{"compound": "Sr2Au6Si3 (strontium gold silicide)", "space_group": "No. 167", "method": "r2SCAN", "net moment [μB per formula unit]": 0.00}